Computed values

ZrSrSiO5 (C2/c) / r²SCAN / B/G: 2.13 / longitudinal sound velocity: 6.62 km/s / transverse elastic wave velocity v_t: 3.56 km/s / mean sound velocity v_m: 3.97 km/s / θ_Debye: 497 K / minimum lattice thermal conductivity κ_min: 1.3 W/m-K
Sn3Zr5Si (0001) surface (P6_3/mcm), terminated by Zr3Sn3 over Zr2Si / r²SCAN / work function Φ: 4.08 eV
melt-quenched amorphous Al28La12O60 / r2SCAN+rVV10 (remark: a learned potential made the glass) / dens.: 4.305 g/cm^3 / Young's modulus (Y): 105.812 GPa / mean coordination of the cations: 5.133 / bond length (mean): 2.084 Å / formation energy per atom: -3.399 eV/atom
CaSn5Te6 (C2/m) / r2SCAN+rVV10 / shear modulus: 28.4 GPa / Young's modulus (Y): 70.6 GPa / Poisson's ratio ν: 0.24 / crystallographic density D_x: 6.06 g/cm^3 / modulus of hydrostatic compression: 45.8 GPa / universal elastic anisotropy (A_U): 2.5
Au6Pd2Hf (C2/m) / r²SCAN / imaginary part of the interband dielectric function at 0.5 eV: 73 / imaginary part of the interband dielectric function at 0.75 eV: 43 / imaginary part of the interband dielectric function at 1 eV: 32 / imaginary part of the interband dielectric function at 1.25 eV: 27 / imaginary part of the interband dielectric function at 1.5 eV: 26 / imaginary part of the interband dielectric function at 2 eV: 19
Mo2NaK3O8 (C2/c) / r²SCAN / m_e* (DOS): 6.2 m_0 / 300 K effective density of conduction-band states N_C: 3.8e+20 cm^-3 / energy difference between the first and second conduction bands: 0.03 eV / hole effective mass: 12 m_0 / valence band DOS mass: 20 m_0 / effective valence band density of states (300 K): 2.2e+21 cm^-3
ordered Rb2S0.5Se0.5 (101) surface (P4/mmm), 4.5 Å thick film / MS0 / CBM depth below vacuum: 0.93 eV
CdMg2Te3 (Cc), Al_Mg defect, Wyckoff 4a (0, 0.08, 0), at the chemical potential limit that most favors the defect / r2SCAN+rVV10 with HSE06 band edges / formation energy with the Fermi level at midgap: 0.07 eV
LiYSe2 (P-3m1) / mTASK / electron effective mass: 0.55 m_0
Ta2O5 (C2/m) / r2SCAN+rVV10 and r2SCAN / dominant Raman mode frequency: 54 cm-1 / strongest Raman peak area as % of total spectral area: 34 / Raman scattering efficiency of the most intense mode: 2300 ×10⁻⁹ per cm per sr / spectrally integrated Raman efficiency (all bands): 6700 ×10⁻⁹ per cm per sr / average electronic contribution to the dielectric constant: 4.74 [experimental value: Ta2O5 (phase not stated): electronic permittivity = 4.84 (from refractive index squared)]
CaF2(111) (Fm-3m) with a TaVO5(100) (Pnma) overlayer / r2SCAN+rVV10 / ideal work of separation: 0.219 J m⁻² / closest atomic contact across the interface: 2.09 Å / interface dipole potential step ΔV: 0.846 eV
Bi4Ag2PdLa2 (P2_1/m) / r2SCAN+rVV10 / magnetic moment: 0.00 μB/atom
InSbSe4 (P2/m) / HSE06 with spin–orbit coupling / Seebeck coefficient at zero doping and 300 K with 1/τ(E) ∝ DOS(E): -155 μV K⁻¹ / Seebeck coefficient at zero doping and 600 K with 1/τ(E) ∝ DOS(E): -132 μV K⁻¹ / Seebeck coefficient at zero doping and 900 K with 1/τ(E) ∝ DOS(E): -134 μV K⁻¹
La3Ta2N6 (I4/mmm), (102) surface / r²SCAN / γ_surf: 1.45 J m⁻²
PaCuBa2S5 (Cmc2_1) / r2SCAN+rVV10 / avg. Bader charge (Ba): 1.47 e / avg. Bader charge (Cu): 0.48 e / avg. Bader charge (Pa): 2.29 e / avg. Bader charge (S): -1.14 e
EuCeF6 (Amm2) / HSE06 / computed minimum direct band gap: 0.21 eV
TiLi2TeO6 (R3), Na_Li defect (3-fold site), 1 out of 8 / PBEsol / substitution energy E_sub: 0.94 eV
PtTe2Br (C2/m) / r2SCAN+rVV10 / avg. Bader charge (Pt): -0.54 e / avg. Bader charge (Te): 0.51 e / avg. Bader charge (Br): -0.48 e
In2La3Ge (P-3m1) / r²SCAN / 5d-projected electron count per La site in the occupied bands: 2.2 / lanthanum 5d band centre (filled states only, Fermi level at zero): -2.09 eV / 4f-projected electron count per La site in the occupied bands: 0.2 / lanthanum 4f band centre (filled states only, Fermi level at zero): -1.26 eV / 5s-projected electron count per In site in the occupied bands: 1.2 / indium 5s band centre (filled states only, Fermi level at zero): -5.64 eV
Al4PdRh5 (P4/mmm) / r²SCAN / EFG tensor eigenvalue V_zz for Pd: -1.56 ×10²¹ V/m² / asymmetry parameter of the electric field gradient at Pd: 0.00 / Pd NQCC (absolute value): 24.9 MHz / highest zero-field quadrupole resonance frequency of the Pd nuclei: 7.48 MHz
BiTi2As (P6_3/mmc) / r²SCAN / compression modulus: 105 GPa
Sn2Ir3CoSc6 (I4mm) / SevenNet-0 (machine-learned potential) / modulus of rigidity (Hill average): 26.23 GPa / polycrystalline Young's modulus (Hill): 72.73 GPa / max. Γ phonon freq. (computed cell): 213.4 cm-1 / alloy formation enthalpy from the P4/mmm parent compounds Sc3Ir2Sn and Sc3Co2Sn: -1.954 meV per atom / Poisson's ratio from the Hill-averaged bulk and shear moduli: 0.387 / longitudinal wave velocity of the polycrystalline aggregate: 4.106 km/s
Ti4Pb2O9F2 (C2/m) / r²SCAN / shear modulus: 60.6 GPa / Young's modulus (Y): 157 GPa / Poisson's ratio ν: 0.30 / crystallographic density D_x: 6.18 g/cm^3 / modulus of hydrostatic compression: 124 GPa / universal elastic anisotropy (A_U): 0.46
MnBaAsO6 (P312) / r²SCAN / Curie temperature (Tc): 216 K / magnetic transition temperature from mean-field theory (MFT): 316 K / paramagnetic Curie–Weiss temperature: 316 K / magnon energy bandwidth: 124 meV